{"compound": "Ba₂BeN₂", "space_group": "I4/mmm", "method": "GGA-PBEsol", "mean atomic volume [Å³ per atom]": 19.8}
{"compound": "RbNa₂TeH", "space_group": "P4/mmm", "method": "GGA-PBEsol", "bulk modulus [GPa]": 20}
{"compound": "CoPtCu₁₀", "space_group": "C2/m", "system": "at 1.5 GPa", "method": "MACE-MPA-0 (machine-learned potential)", "mean atomic volume [Å³ per atom]": 12.2}
{"compound": "Ca₂PdZn₂", "space_group": "Immm", "method": "r²SCAN", "superconducting energy gap [meV]": 0.045, "London length λL [nm]": 49, "coherence length in the superconducting state [nm]": 1800, "electronic specific heat coefficient γ including electron-phonon enhancement [mJ/(K² mol of formula units)]": 10, "spin-summed density of states at the Fermi energy [per eV per atom]": 0.61, "Drude plasma energy [eV]": 4.8}
{"compound": "TaNiB₂", "space_group": "Pnma", "system": "dilute substitutional oxygen impurity at the boron site", "method": "r²SCAN", "enthalpy of solution at saturation [eV]": 4.81, "ΔV [Å³ per solute atom]": 5.1}
{"compound": "SrAg5Zn2", "space_group": "Immm", "method": "r²SCAN", "bare Drude plasma energy [eV]": 5.63, "smallest principal value of unscreened ħω_p [eV]": 5.37, "lowest-energy plasmon [eV]": 3.89, "width of the transparency window above the plasmon [eV]": 0.00, "plasmonic FOM (−Re ε/Im ε) at 633 nm": 2.3, "solar energy absorption of an opaque layer [%]": 18}
{"compound": "Hf₄SnSe₈Te₂", "space_group": "P3m1", "method": "TM", "remark": "doubtful: it includes the strain energy of another functional's geometry", "formation enthalpy [eV atom⁻¹]": -1.08}
{"compound": "(011) BaLaAgS₃ surface", "space_group": "Cmcm", "system": "Ag termination above S", "method": "r2SCAN+rVV10", "E − E_VBM of occupied surface states [eV]": 0.45, "tensile surface stress τ averaged over in-plane directions [N/m]": 1.0}
{"compound": "wurtzite-stannite Cu₂HgSiS₄", "system": "substitutional tellurium impurity at the silicon site, 1 in 4", "method": "r2SCAN+rVV10", "substitution energy [eV]": 3.65}
{"compound": "Rb₂LiNp₂Se₆", "space_group": "C2/m", "method": "r2SCAN+rVV10", "maximum sphere-projected spin moment [Bohr magnetons]": 2.83}
{"compound": "Zr₃Ru₃Ge₂Si", "space_group": "P-62m", "method": "r²SCAN", "Ru quadrupolar coupling constant CQ (absolute value) [MHz]": 22.3, "highest NQR transition frequency for Ru [MHz]": 6.40, "zz component of the Ge electric-field-gradient tensor in its principal axis system [×10²¹ V/m²]": -1.83, "germanium electric field gradient (EFG) asymmetry parameter": 0.00, "Ge quadrupolar coupling constant CQ (absolute value) [MHz]": 8.66, "highest NQR transition frequency for Ge [MHz]": 1.44}
{"compound": "PmCuOS", "space_group": "P4/nmm", "method": "r²SCAN", "nearest-neighbour bond length d(Pm–O) [Å]": 2.30, "nearest-neighbour bond length d(Cu–S) [Å]": 2.40}
{"compound": "La2MgZn4Ga3", "space_group": "P-4m2", "method": "r²SCAN", "mean atomic volume [Å³ per atom]": 20.1}
{"compound": "Ca2Ir4AlSi3", "space_group": "P-4m2", "method": "r²SCAN", "remark": "metallic, and in good metals electrons carry most of the heat", "B/G": 2.64, "speed of longitudinal sound waves [km s⁻¹]": 5.07, "shear sound velocity [km s⁻¹]": 2.55, "mean acoustic wave velocity [km s⁻¹]": 2.85, "Debye temperature θD [K]": 331, "lower limit of lattice thermal conductivity [W/m·K]": 0.86}
{"compound": "ZrPdAl", "space_group": "P-62m", "method": "r²SCAN", "formation enthalpy [eV atom⁻¹]": -0.80}
{"compound": "C4H9Cl3Sn", "space_group": "P21/m", "system": "119Sn Mössbauer spectrum", "method": "r2SCAN+rVV10", "tin isomer shift referenced to SnO₂ or CaSnO₃ [mm/s]": 1.74, "quadrupolar splitting for Sn [mm/s]": 1.94, "zz component of the Sn electric-field-gradient tensor in its principal axis system [×10²¹ V/m²]": -23.3, "tin electric field gradient (EFG) asymmetry parameter": 0.06}
{"compound": "KAuPTe₃", "space_group": "C2/m", "method": "r2SCAN+rVV10", "formation enthalpy [eV atom⁻¹]": -0.32}
{"compound": "YNiRh₂B", "space_group": "P4/mmm", "method": "r²SCAN", "(ρλ)_max (worst transport axis) [×10⁻¹⁶ Ω m²]": 135}
{"compound": "NiRh₄Pd", "space_group": "P4/mmm", "method": "r²SCAN", "imaginary dielectric function ε2 (interband only) at 3 eV": 15, "imaginary dielectric function ε2 (interband only) at 5 eV": 4.4}
{"compound": "amorphous B₆₄N₂₉H₇ (at.%, 3.092 g/cm3)", "method": "r2SCAN+rVV10", "remark": "a learned potential made the glass; the glass is under strong stress", "harmonic heat capacity at 500 K [J g⁻¹ K⁻¹]": 1.43, "harmonic heat capacity at 600 K [J g⁻¹ K⁻¹]": 1.61}
{"compound": "Nb3Si(PO4)6", "space_group": "R3", "method": "r²SCAN", "nearest-neighbour bond length d(P–O) [Å]": 1.51, "nearest-neighbour bond length d(Si–O) [Å]": 1.76, "nearest-neighbour bond length d(Nb–O) [Å]": 1.94}
{"compound": "WBrCl₃", "space_group": "P-1", "method": "r2SCAN+U+rVV10 shifted to the HSE06 gap", "refractive index extrapolated to infinite wavelength": 2.21, "electronic part of the relative permittivity (εel)": 4.87, "n at 589 nm": 2.45, "long-wavelength Δn": 0.305, "589 nm birefringence": 0.604, "lowest photon energy with direct absorption coefficient α_dir ≥ 1 μm⁻¹ [eV]": 2.26}
{"compound": "Hf₅Si₃", "space_group": "P6₃/mcm", "system": "substitutional lead impurity at the silicon site, 1 in 12", "method": "r2SCAN-L", "remark": "doubtful: it includes the strain energy of another functional's geometry", "substitution energy [eV]": 2.33}
{"compound": "TiTaFeRu", "space_group": "F-43m", "method": "r²SCAN", "electron occupation of the 3d subshell per titanium atom": 2.8, "DOS-weighted average of E − EF over occupied Ti 3d states [eV]": -2.48, "electron occupation of the 5d subshell per tantalum atom": 4.0, "DOS-weighted average of E − EF over occupied Ta 5d states [eV]": -3.05, "electron occupation of the 3d subshell per iron atom": 6.9, "DOS-weighted average of E − EF over occupied Fe 3d states [eV]": -2.08}